{"formula": "La2CaO2", "sg": "I4/mmm, tetragonal", "xc": "r2SCAN+rVV10", "bulk modulus [GPa]": 30}
{"formula": "TiBi2CaO6", "sg": "R3, rhombohedral", "xc": "MACE-MPA-0 (machine-learned potential)", "bulk modulus [GPa]": 78}
{"formula": "CdNi2Nd2", "sg": "P4/mbm, tetragonal", "xc": "r2SCAN", "bulk modulus [GPa]": 73}
{"formula": "Fe2Nd2O3Se2", "sg": "I4/mmm, tetragonal", "xc": "r2SCAN", "bulk modulus [GPa]": 90}